DFT results

ordered Y2Sn0.25Ge0.75Te (R-3m)
functional: r²SCAN+rVV10
calculated E_g^SOC: 0.00 eV

Rh3Pb2S2 (R-3m)
functional: r2SCAN meta-GGA
calculated E_g^SOC: 0.00 eV

La2Rh3SnGe4 (P-4m2)
functional: r2SCAN meta-GGA
calculated E_g^SOC: 0.00 eV

Rh4AuIn3 (P4/mmm)
functional: r2SCAN meta-GGA
calculated E_g^SOC: 0.00 eV